DFT results

Crystal & Symmetry & System & Theory & Remark & Result \\
\hline
Cs3Tb2DyS6 & C2/m & Cs vacancy, site 4g at 0 0.33 0 & DD-RSH-CAM & further charges may be stable; 4f levels left out & (0/-) acceptor level above the valence band 0.44 eV; (0/-) acceptor level below the conduction band 3.25 eV \\
LaBiO4 & P21/c & electrons & r2SCAN+SOC & - & 900 K Seebeck coefficient when doped to 1e+18 carriers per cubic centimeter -590 μV/K; 900 K Seebeck coefficient when doped to 1e+19 carriers per cubic centimeter -394 μV/K; 900 K Seebeck coefficient when doped to 1e+20 carriers per cubic centimeter -210 μV/K; 900 K Seebeck coefficient when doped to 1e+21 carriers per cubic centimeter -77 μV/K \\
cubic Co$_{2}$NbIn & #225 & - & DFT-r2SCAN & - & bulk modulus 182 GPa \\
tetragonal Sc$_{2}$PSe & #123 & - & G0W0@r2SCAN & - & inelastic lifetime τ of 2 eV electrons in the G0W0 approximation 3.0 fs; hot-electron inelastic mean free path at 2 eV calculated with G0W0 0.8 nm; hot-electron inelastic mean free path at 5 eV calculated with G0W0 0.7 nm; hot-hole lifetime at 2 eV (G0W0) 17.7 fs; hole IMFP at 2 eV (G0W0) 9.0 nm \\